Computed values

DFT (PBEsol) predicts that monoclinic Fe$_4$PtMn$_3$ in C2/m (remark: doubtful) has a mean distance from the Mn site to its 12 nearest neighbours of 2.495 Å.